Calculated properties

Li₂LaCeF₈ (I4̄, no. 82)
functional: r2SCAN+U shifted to the HSE06 gap
energy at which direct absorption first reaches 1 per micrometre: 5.96 eV
calculated excess of the optical onset over the energy gap: 1.09 eV
energy at which direct absorption first reaches 10 per micrometre: 10.30 eV
α_direct at λ = 589 nm: 0.00 per μm
ideal solar cell efficiency for a 0.5 μm thick absorber with direct absorption only: 0.0 %

Mn2OF2 (P1)
functional: r2SCAN+U shifted to the HSE06 gap
energy at which direct absorption first reaches 1 per micrometre: 3.55 eV
calculated excess of the optical onset over the energy gap: 0.83 eV
energy at which direct absorption first reaches 10 per micrometre: 5.46 eV
α_direct at λ = 589 nm: 0.00 per μm
ideal solar cell efficiency for a 0.5 μm thick absorber with direct absorption only: 1.6 %

C19H16N2 (P-1)
functional: r2SCAN+rVV10 shifted to the HSE06 gap
energy at which direct absorption first reaches 1 per micrometre: 3.35 eV
calculated excess of the optical onset over the energy gap: 0.27 eV
energy at which direct absorption first reaches 10 per micrometre: 3.80 eV
α_direct at λ = 589 nm: 0.00 per μm
ideal solar cell efficiency for a 0.5 μm thick absorber with direct absorption only: 1.8 %

potassium ditellurite (P2₁/c, no. 14)
functional: r2SCAN shifted to the HSE06 gap
energy at which direct absorption first reaches 1 per micrometre: 4.78 eV
calculated excess of the optical onset over the energy gap: 0.14 eV
energy at which direct absorption first reaches 10 per micrometre: 4.87 eV
α_direct at λ = 589 nm: 0.00 per μm
ideal solar cell efficiency for a 0.5 μm thick absorber with direct absorption only: 0.0 %

BaNdNpO6 (P-31c)
functional: r2SCAN shifted to the HSE06 gap
remark: 4f levels left out
energy at which direct absorption first reaches 1 per micrometre: 3.35 eV
calculated excess of the optical onset over the energy gap: 0.14 eV
energy at which direct absorption first reaches 10 per micrometre: 4.27 eV
α_direct at λ = 589 nm: 0.00 per μm
ideal solar cell efficiency for a 0.5 μm thick absorber with direct absorption only: 1.7 %

x-C2S (P2₁/c, no. 14)
functional: r2SCAN shifted to the HSE06 gap
energy at which direct absorption first reaches 1 per micrometre: 6.86 eV
calculated excess of the optical onset over the energy gap: 0.73 eV
energy at which direct absorption first reaches 10 per micrometre: 7.46 eV
α_direct at λ = 589 nm: 0.00 per μm
ideal solar cell efficiency for a 0.5 μm thick absorber with direct absorption only: 0.0 %

SrZnO2 (P3121)
functional: r2SCAN shifted to the HSE06 gap
energy at which direct absorption first reaches 1 per micrometre: 3.88 eV
calculated excess of the optical onset over the energy gap: 0.02 eV
energy at which direct absorption first reaches 10 per micrometre: 4.56 eV
α_direct at λ = 589 nm: 0.00 per μm
ideal solar cell efficiency for a 0.5 μm thick absorber with direct absorption only: 0.1 %

Rb₄CuCd₃F₁₂ (I4/mmm, no. 139)
functional: r2SCAN shifted to the HSE06 gap
energy at which direct absorption first reaches 1 per micrometre: 4.18 eV
calculated excess of the optical onset over the energy gap: 0.16 eV
energy at which direct absorption first reaches 10 per micrometre: 7.01 eV
α_direct at λ = 589 nm: 0.00 per μm
ideal solar cell efficiency for a 0.5 μm thick absorber with direct absorption only: 0.0 %

CdAl₄O₇ (C2/c, no. 15)
functional: r2SCAN shifted to the HSE06 gap
energy at which direct absorption first reaches 1 per micrometre: 5.35 eV
calculated excess of the optical onset over the energy gap: 0.44 eV
energy at which direct absorption first reaches 10 per micrometre: 6.57 eV
α_direct at λ = 589 nm: 0.00 per μm
ideal solar cell efficiency for a 0.5 μm thick absorber with direct absorption only: 0.0 %

NaErP4O12 (P21/c)
functional: r2SCAN shifted to the HSE06 gap
remark: 4f levels left out
energy at which direct absorption first reaches 1 per micrometre: 8.30 eV
calculated excess of the optical onset over the energy gap: 0.61 eV
energy at which direct absorption first reaches 10 per micrometre: 8.91 eV
α_direct at λ = 589 nm: 0.00 per μm
ideal solar cell efficiency for a 0.5 μm thick absorber with direct absorption only: 0.0 %

RbAuThS3 (Cmcm)
functional: r2SCAN+rVV10 shifted to the HSE06 gap
energy at which direct absorption first reaches 1 per micrometre: 3.26 eV
calculated excess of the optical onset over the energy gap: 0.10 eV
energy at which direct absorption first reaches 10 per micrometre: 3.70 eV
α_direct at λ = 589 nm: 0.00 per μm
ideal solar cell efficiency for a 0.5 μm thick absorber with direct absorption only: 2.5 %

zinc silicate (Pbca, no. 61)
functional: r2SCAN shifted to the HSE06 gap
energy at which direct absorption first reaches 1 per micrometre: 4.95 eV
calculated excess of the optical onset over the energy gap: 0.30 eV
energy at which direct absorption first reaches 10 per micrometre: 5.88 eV
α_direct at λ = 589 nm: 0.00 per μm
ideal solar cell efficiency for a 0.5 μm thick absorber with direct absorption only: 0.0 %

C₆H₁₀EuN₃O₁₁P₂ (C2/c, no. 15)
functional: r2SCAN+rVV10 shifted to the HSE06 gap
energy at which direct absorption first reaches 1 per micrometre: 2.99 eV
calculated excess of the optical onset over the energy gap: 0.00 eV
energy at which direct absorption first reaches 10 per micrometre: 3.01 eV
α_direct at λ = 589 nm: 0.00 per μm
ideal solar cell efficiency for a 0.5 μm thick absorber with direct absorption only: 3.7 %

Sr(SH)Br (P63mc)
functional: r2SCAN+rVV10 shifted to the HSE06 gap
energy at which direct absorption first reaches 1 per micrometre: 5.20 eV
calculated excess of the optical onset over the energy gap: 0.27 eV
energy at which direct absorption first reaches 10 per micrometre: 6.12 eV
α_direct at λ = 589 nm: 0.00 per μm
ideal solar cell efficiency for a 0.5 μm thick absorber with direct absorption only: 0.0 %

DyGaO3 (Pnma)
functional: r2SCAN shifted to the HSE06 gap
remark: 4f levels left out
energy at which direct absorption first reaches 1 per micrometre: 5.85 eV
calculated excess of the optical onset over the energy gap: 0.05 eV
energy at which direct absorption first reaches 10 per micrometre: 6.40 eV
α_direct at λ = 589 nm: 0.00 per μm
ideal solar cell efficiency for a 0.5 μm thick absorber with direct absorption only: 0.0 %

Ra₃TeSe₂ (P3̄m1, no. 164)
functional: r2SCAN+rVV10 shifted to the HSE06 gap
energy at which direct absorption first reaches 1 per micrometre: 2.88 eV
calculated excess of the optical onset over the energy gap: 0.22 eV
energy at which direct absorption first reaches 10 per micrometre: 3.25 eV
α_direct at λ = 589 nm: 0.00 per μm
ideal solar cell efficiency for a 0.5 μm thick absorber with direct absorption only: 5.5 %

DyAl₃Cl₁₂ (P3₁12, no. 151)
functional: r2SCAN+rVV10 shifted to the HSE06 gap
remark: 4f levels left out
energy at which direct absorption first reaches 1 per micrometre: 5.75 eV
calculated excess of the optical onset over the energy gap: 0.04 eV
energy at which direct absorption first reaches 10 per micrometre: 7.24 eV
α_direct at λ = 589 nm: 0.00 per μm
ideal solar cell efficiency for a 0.5 μm thick absorber with direct absorption only: 0.0 %

Li₂YCl₅ (Cmcm, no. 63)
functional: r2SCAN+rVV10 shifted to the HSE06 gap
energy at which direct absorption first reaches 1 per micrometre: 6.10 eV
calculated excess of the optical onset over the energy gap: 0.38 eV
energy at which direct absorption first reaches 10 per micrometre: 6.37 eV
α_direct at λ = 589 nm: 0.00 per μm
ideal solar cell efficiency for a 0.5 μm thick absorber with direct absorption only: 0.0 %

PbNiSi₂O₆ (C2/c, no. 15)
functional: r2SCAN+U shifted to the HSE06 gap
energy at which direct absorption first reaches 1 per micrometre: 4.97 eV
calculated excess of the optical onset over the energy gap: 0.09 eV
energy at which direct absorption first reaches 10 per micrometre: 5.84 eV
α_direct at λ = 589 nm: 0.00 per μm
ideal solar cell efficiency for a 0.5 μm thick absorber with direct absorption only: 0.0 %

Ca₂CdNpO₆ (R3, no. 146)
functional: r2SCAN shifted to the HSE06 gap
energy at which direct absorption first reaches 1 per micrometre: 4.59 eV
calculated excess of the optical onset over the energy gap: 0.77 eV
energy at which direct absorption first reaches 10 per micrometre: 4.78 eV
α_direct at λ = 589 nm: 0.00 per μm
ideal solar cell efficiency for a 0.5 μm thick absorber with direct absorption only: 0.0 %

C₂₀H₁₈OS (P2₁, no. 4)
functional: r2SCAN+rVV10 shifted to the HSE06 gap
energy at which direct absorption first reaches 1 per micrometre: 3.56 eV
calculated excess of the optical onset over the energy gap: 0.05 eV
energy at which direct absorption first reaches 10 per micrometre: 3.61 eV
α_direct at λ = 589 nm: 0.00 per μm
ideal solar cell efficiency for a 0.5 μm thick absorber with direct absorption only: 1.0 %

Ba₂CoBr₆ (P2₁/c, no. 14)
functional: r2SCAN+U+rVV10 shifted to the HSE06 gap
energy at which direct absorption first reaches 1 per micrometre: 3.89 eV
calculated excess of the optical onset over the energy gap: 0.04 eV
energy at which direct absorption first reaches 10 per micrometre: 4.77 eV
α_direct at λ = 589 nm: 0.00 per μm
ideal solar cell efficiency for a 0.5 μm thick absorber with direct absorption only: 0.1 %

orthorhombic CsMgH₃
functional: r2SCAN shifted to the HSE06 gap
energy at which direct absorption first reaches 1 per micrometre: 4.59 eV
calculated excess of the optical onset over the energy gap: 0.64 eV
energy at which direct absorption first reaches 10 per micrometre: 5.24 eV
α_direct at λ = 589 nm: 0.00 per μm
ideal solar cell efficiency for a 0.5 μm thick absorber with direct absorption only: 0.0 %

MgTc₂O₈ (P3̄m1, no. 164)
functional: r2SCAN+rVV10 shifted to the HSE06 gap
energy at which direct absorption first reaches 1 per micrometre: 4.72 eV
calculated excess of the optical onset over the energy gap: 0.07 eV
energy at which direct absorption first reaches 10 per micrometre: 4.76 eV
α_direct at λ = 589 nm: 0.00 per μm
ideal solar cell efficiency for a 0.5 μm thick absorber with direct absorption only: 0.0 %